Simulation summary

tetragonal MnBeSe2 (I-42d) by PBEsol+DMFT (remark: not the ground state) => maximum long-time d-shell magnetic moment in the paramagnetic phase 4.816 Bohr magnetons, maximum equal-time d-shell moment 4.835 Bohr magnetons
TiVN2 (P4/mmm) by PBEsol+DMFT => maximum long-time d-shell magnetic moment in the paramagnetic phase 1.282 Bohr magnetons, maximum equal-time d-shell moment 2.101 Bohr magnetons, quasi-particle mass in units of the bare band mass 2.818
rhombohedral Hf4Mo (R-3m) by PBEsol+DMFT => maximum long-time d-shell magnetic moment in the paramagnetic phase 0.082 Bohr magnetons, maximum equal-time d-shell moment 1.702 Bohr magnetons, quasi-particle mass in units of the bare band mass 1.024
orthorhombic Fe2TlTe3 (Cmcm) by PBEsol+DMFT => maximum long-time d-shell magnetic moment in the paramagnetic phase 2.487 Bohr magnetons, maximum equal-time d-shell moment 2.802 Bohr magnetons
orthorhombic CaFeRhP2 (F222), chemically ordered, I-4m2 by PBEsol+DMFT => maximum long-time d-shell magnetic moment in the paramagnetic phase 0.456 Bohr magnetons, maximum equal-time d-shell moment 1.760 Bohr magnetons, quasi-particle mass in units of the bare band mass 1.374
rhombohedral Ni2SSe2 (R-3m), at 6 GPa by PBEsol+DMFT => maximum long-time d-shell magnetic moment in the paramagnetic phase 0.144 Bohr magnetons, maximum equal-time d-shell moment 1.081 Bohr magnetons, quasi-particle mass in units of the bare band mass 1.295
cubic In2MnZnF6 (Fm-3m), uniaxially strained by -3% along [110] by PBEsol+DMFT => maximum long-time d-shell magnetic moment in the paramagnetic phase 4.903 Bohr magnetons, maximum equal-time d-shell moment 4.912 Bohr magnetons
CV2 (P-3m1), +2.4% uniaxial strain along [0001] by PBEsol+DMFT => maximum long-time d-shell magnetic moment in the paramagnetic phase 0.137 Bohr magnetons, maximum equal-time d-shell moment 1.775 Bohr magnetons, quasi-particle mass in units of the bare band mass 1.214